[DFT-r2SCAN] MgSiAsP [I2_12_12_1, orthorhombic]: mean distance from As to its 2 nearest neighbours = 2.349 Å